DFT results

Ba3Bi2Te2S4 (space group R-3m)
functional: HSE06+SOC
S_undoped(300 K) with DOS scattering: -444 μV K⁻¹
S_undoped(600 K) with DOS scattering: -285 μV K⁻¹
S_undoped(900 K) with DOS scattering: -211 μV K⁻¹

Ca3SnF2 (space group #63)
functional: HSE06+SOC
S_undoped(900 K) with DOS scattering: -649 μV K⁻¹

BiOS (space group #139)
functional: r2SCAN+SOC
remark: The undoped crystal's own electrons and holes change the coefficient by 10 μV/K or more up to 10¹⁹ per cm³ at 600 K and up to 10²⁰ at 900 K, and the second set's often at heavier doping and lower temperature too. Those values hang on the gap, and on giving electrons and holes the same relaxation time. r2SCAN usually makes a gap too narrow. HSE06 gives these bands a gap of 0.92 eV
S_undoped(300 K) with DOS scattering: -814 μV K⁻¹
S_undoped(600 K) with DOS scattering: -422 μV K⁻¹
S_undoped(900 K) with DOS scattering: -290 μV K⁻¹

GeIrTe (space group #14)
functional: HSE06+SOC
S_undoped(600 K) with DOS scattering: 163 μV K⁻¹
S_undoped(900 K) with DOS scattering: 282 μV K⁻¹

CuRhS2 (space group R-3m)
functional: HSE06+SOC
S_undoped(900 K) with DOS scattering: -829 μV K⁻¹

LuAuSi (space group P-6m2)
functional: r2SCAN+SOC
remark: The undoped crystal's own electrons and holes change the coefficient by 10 μV/K or more up to 10²⁰ per cm³ at 300 K, up to 10²⁰ at 600 K and up to 10²¹ at 900 K, and the second set's often at heavier doping and lower temperature too. Those values, of which some even have their sign reversed, hang on the overlap, and on giving electrons and holes the same relaxation time. r2SCAN can close a real gap. HSE06 gives these bands no gap
S_undoped(300 K) with DOS scattering: 54 μV K⁻¹
S_undoped(600 K) with DOS scattering: 67 μV K⁻¹
S_undoped(900 K) with DOS scattering: 59 μV K⁻¹

Ba2SrCaTe4 (space group P2/m)
functional: HSE06+SOC
S_undoped(900 K) with DOS scattering: -178 μV K⁻¹

Ba3Sr3As4P2 (space group #189)
functional: HSE06+SOC
S_undoped(600 K) with DOS scattering: -529 μV K⁻¹
S_undoped(900 K) with DOS scattering: -408 μV K⁻¹

AgZnGaTe3 (space group #8)
functional: r2SCAN+SOC
remark: The undoped crystal's own electrons and holes change the coefficient by 10 μV/K or more up to 10¹⁸ per cm³ at 600 K and up to 10¹⁹ at 900 K, and the second set's often at heavier doping and lower temperature too. Those values, of which some even have their sign reversed, hang on the gap, and on giving electrons and holes the same relaxation time. r2SCAN usually makes a gap too narrow. HSE06 gives these bands a gap of 0.83 eV
S_undoped(300 K) with DOS scattering: -690 μV K⁻¹
S_undoped(600 K) with DOS scattering: -340 μV K⁻¹
S_undoped(900 K) with DOS scattering: -224 μV K⁻¹

RuAsP (space group #31)
functional: HSE06+SOC
S_undoped(600 K) with DOS scattering: 407 μV K⁻¹
S_undoped(900 K) with DOS scattering: 139 μV K⁻¹

ordered Mg0.5Hg0.5Se0.5S0.5 (space group #160)
functional: r2SCAN+SOC
remark: The undoped crystal's own electrons and holes change the coefficient by 10 μV/K or more up to 10¹⁸ per cm³ at 900 K, and the second set's often at heavier doping and lower temperature too. Those values hang on the gap, and on giving electrons and holes the same relaxation time. r2SCAN usually makes a gap too narrow. HSE06 gives these bands a gap of 1.12 eV
S_undoped(600 K) with DOS scattering: -586 μV K⁻¹
S_undoped(900 K) with DOS scattering: -386 μV K⁻¹

BeZnGe2As4 (space group #121)
functional: r2SCAN+SOC
remark: The undoped crystal's own electrons and holes change the coefficient by 10 μV/K or more up to 10¹⁹ per cm³ at 300 K, up to 10²⁰ at 600 K and up to 10²⁰ at 900 K, and the second set's often at heavier doping and lower temperature too. Those values, of which some even have their sign reversed, hang on the gap, and on giving electrons and holes the same relaxation time. r2SCAN can close a real gap. HSE06 gives these bands a gap of 0.37 eV
S_undoped(300 K) with DOS scattering: -96 μV K⁻¹
S_undoped(600 K) with DOS scattering: -109 μV K⁻¹
S_undoped(900 K) with DOS scattering: -101 μV K⁻¹

β-AuSe (space group C2/m)
functional: r2SCAN+SOC
remark: The undoped crystal's own electrons and holes change the coefficient by 10 μV/K or more up to 10²⁰ per cm³ at 300 K, up to 10²⁰ at 600 K and up to 10²⁰ at 900 K, and the second set's often at heavier doping and lower temperature too. Those values, of which some even have their sign reversed, hang on the overlap, and on giving electrons and holes the same relaxation time. r2SCAN can close a real gap. HSE06 gives these bands a gap of 0.15 eV
S_undoped(300 K) with DOS scattering: -82 μV K⁻¹
S_undoped(600 K) with DOS scattering: -80 μV K⁻¹
S_undoped(900 K) with DOS scattering: -76 μV K⁻¹

BiInTe2 (space group #160)
functional: r2SCAN+SOC
remark: The undoped crystal's own electrons and holes change the coefficient by 10 μV/K or more up to 10²⁰ per cm³ at 300 K, up to 10²⁰ at 600 K and up to 10²⁰ at 900 K, and the second set's often at heavier doping and lower temperature too. Those values hang on the overlap, and on giving electrons and holes the same relaxation time. r2SCAN can close a real gap. HSE06 gives these bands no gap
S_undoped(300 K) with DOS scattering: 6 μV K⁻¹
S_undoped(600 K) with DOS scattering: 4 μV K⁻¹
S_undoped(900 K) with DOS scattering: 3 μV K⁻¹

BaP4Te2 (space group #62)
functional: HSE06+SOC
S_undoped(900 K) with DOS scattering: -733 μV K⁻¹

CrGa4 (space group #229)
functional: r2SCAN+SOC
remark: The undoped crystal's own electrons and holes change the coefficient by 10 μV/K or more up to 10²¹ per cm³ at 300 K, up to 10²¹ at 600 K and up to 10²¹ at 900 K, and the second set's often at heavier doping and lower temperature too. Those values hang on the overlap, and on giving electrons and holes the same relaxation time. HSE06 gives these bands no gap
S_undoped(300 K) with DOS scattering: -31 μV K⁻¹
S_undoped(600 K) with DOS scattering: -54 μV K⁻¹
S_undoped(900 K) with DOS scattering: -59 μV K⁻¹

CaWON2 (space group P1)
functional: r2SCAN+SOC
remark: The undoped crystal's own electrons and holes change the coefficient by 10 μV/K or more up to 10¹⁸ per cm³ at 900 K, and the second set's often at heavier doping and lower temperature too. Those values hang on the gap, and on giving electrons and holes the same relaxation time. r2SCAN usually makes a gap too narrow. HSE06 gives these bands a gap of 1.62 eV
S_undoped(600 K) with DOS scattering: -337 μV K⁻¹
S_undoped(900 K) with DOS scattering: -202 μV K⁻¹

selenium disulphide (space group #1)
functional: r2SCAN+SOC
S_undoped(900 K) with DOS scattering: -748 μV K⁻¹

KCuHfS3 (space group #63)
functional: r2SCAN+SOC
remark: The undoped crystal's own electrons and holes change the coefficient by 10 μV/K or more up to 10¹⁸ per cm³ at 900 K, and the second set's often at heavier doping and lower temperature too. Those values hang on the gap, and on giving electrons and holes the same relaxation time. r2SCAN usually makes a gap too narrow. HSE06 gives these bands a gap of 1.64 eV
S_undoped(600 K) with DOS scattering: 349 μV K⁻¹
S_undoped(900 K) with DOS scattering: 198 μV K⁻¹

Lu3BC3 (space group #63)
functional: r2SCAN+SOC
remark: The undoped crystal's own electrons and holes change the coefficient by 10 μV/K or more up to 10²¹ per cm³ at 300 K, up to 10²¹ at 600 K and up to 10²¹ at 900 K, and the second set's often at heavier doping and lower temperature too. Those values, of which some even have their sign reversed, hang on the overlap, and on giving electrons and holes the same relaxation time. r2SCAN can close a real gap
S_undoped(900 K) with DOS scattering: 13 μV K⁻¹

LaCuSe2 (space group #14)
functional: HSE06+SOC
S_undoped(900 K) with DOS scattering: -93 μV K⁻¹

VFeRuAl (space group #216)
functional: r2SCAN+SOC
remark: The undoped crystal's own electrons and holes change the coefficient by 10 μV/K or more up to 10²⁰ per cm³ at 300 K, up to 10²¹ at 600 K and up to 10²¹ at 900 K, and the second set's often at heavier doping and lower temperature too. Those values, of which some even have their sign reversed, hang on the overlap, and on giving electrons and holes the same relaxation time. HSE06 gives these bands a gap of 0.71 eV
S_undoped(300 K) with DOS scattering: -27 μV K⁻¹
S_undoped(600 K) with DOS scattering: -36 μV K⁻¹
S_undoped(900 K) with DOS scattering: -36 μV K⁻¹

ordered Cd0.5Zn0.5Te0.75Se0.25 (space group #5)
functional: HSE06+SOC
S_undoped(900 K) with DOS scattering: -863 μV K⁻¹

BeCdSn2As4 (space group #82)
functional: r2SCAN+SOC
remark: The undoped crystal's own electrons and holes change the coefficient by 10 μV/K or more up to 10¹⁸ per cm³ at 600 K and up to 10¹⁹ at 900 K, and the second set's often at heavier doping and lower temperature too. Those values, of which some even have their sign reversed, hang on the gap, and on giving electrons and holes the same relaxation time. r2SCAN usually makes a gap too narrow. HSE06 gives these bands a gap of 0.77 eV
S_undoped(300 K) with DOS scattering: -683 μV K⁻¹
S_undoped(600 K) with DOS scattering: -344 μV K⁻¹
S_undoped(900 K) with DOS scattering: -229 μV K⁻¹